Simulation summary

tetragonal Cs3MnH5 (I4/mcm) by r2SCAN meta-GGA → cell volume 872.3 Å³, number of formula units Z 4